DFT results

At the DFT-r2SCAN level, CuPd2Sn4 [R-3m] (+3% equibiaxial strain in (11-20)) shows a unit-cell edge length c of 28.03 Å, a crystallographic density Dx of 8.397 g/cm3, a mean distance to the closest neighbouring atom of 2.704 Å, a shortest Cu nearest-neighbour distance of 2.659 Å, a d_max from Cu to its first coordination shell of 2.792 Å and a (11-20) out-of-plane strain of -3.772 %.
At the DFT-r2SCAN level, Ag3Cu3In2 [R-3m] (+3% equibiaxial strain in (10-10)) shows a unit-cell edge length c of 14.14 Å, a crystallographic density Dx of 9.340 g/cm3, a mean distance to the closest neighbouring atom of 2.805 Å, a shortest Cu nearest-neighbour distance of 2.805 Å and a d_max from Cu to its first coordination shell of 2.956 Å.